DFT results

Q: What does r²SCAN give for Al2Ca5P6 in Pbam, no. 55?
A: The average Bader charge of Ca is 1.43 e, the average Bader charge of Al is 2.06 e and the average Bader charge of P is -1.88 e.